Calculated properties

## T′-phase neodymium cuprate
rev-vdW-DF2 results
remark: the same as without the splitting, since it is a metal in rev-vdW-DF2
highest zone-center phonon frequency with LO-TO splitting: 505 cm^-1

## wolframite-type magnesium tungstate (space group P2/c)
r²SCAN+D4 results
highest zone-center phonon frequency with LO-TO splitting: 928 cm^-1

## 1T-titanium diselenide (space group P-3m1)
revPBE+D3 results
remark: the same as without the splitting, since it is a metal in revPBE+D3
highest zone-center phonon frequency with LO-TO splitting: 328 cm^-1